crystal  symmetry  theory  energy above the convex hull [meV per atom]  electronic density of states at the Fermi level N(E_F) [per eV per atom]  Sommerfeld parameter γ from the bare DOS at E_F [mJ/(mol K²)]  mass density [g/cm3]
Fe₂MgRbCl₈  C2/m, #12  r2SCAN+U+rVV10  85  0.68  19.3  2.60